Simulation summary

| crystal | space group | case | functional | elastic shear modulus [GPa] | elastic modulus [GPa] |
|---|---|---|---|---|---|
| Gd2Cl3 | #12 | - | r2SCAN+rVV10 | 19.3 | 49 |
| SmZn | #221 | - | DFT-PBE | 28.5 | 73 |
| CaIn4I4Br2 | #128 | - | r2SCAN+rVV10 | 9.5 | 24.2 |
| Ba4Mg2O3N2 | #164 | - | DFT-r2SCAN | 44.6 | 113 |
| RbPb | #142 | nonmagnetic calculation | r2SCAN+rVV10 | 7.8 | 19.5 |
| NdNbB2S | P3m1 | - | DFT-PBE | 106 | 259 |
| Li5GeN3 | C2221 | - | DFT-r2SCAN | 68 | 162 |
| GdTh2As2Te | P63/mmc | - | r2SCAN+rVV10 | 40 | 104 |
| C15 ThRu2 | - | nonmagnetic calculation | r2SCAN+rVV10 | 10.3 | 30.3 |
| SrLaRu4As4 | P4/mmm | - | DFT-r2SCAN | 43 | 111 |
| SrPbV2O6 | #107 | - | r2SCAN+U | 37.4 | 93.3 |
| BaB2O3F2 | #30 | - | DFT-r2SCAN | 69 | 169 |